Computed values

Formula, Symmetry, System, Theory, Remark, Result
rock salt calcium monoselenide, -, -, PBEsol, -, m_e* 0.37 m_0
LaZn3, Cmcm, -, PBE, -, enthalpy of formation -0.34 eV/atom
Tl2Ga2SSe3, "P3m1, trigonal", "P_Se (site 2 of 3), doped with 8.33% phosphorus", HSEsol, "doubtful: the step to a band edge, which was taken from another method's bands, may not hold here", computed highest occupied to lowest unoccupied eigenvalue gap 0.000 eV
perovskite KMgF3, Pm-3m, -, HSE06@PBE, -, computed band-gap energy 9.51 eV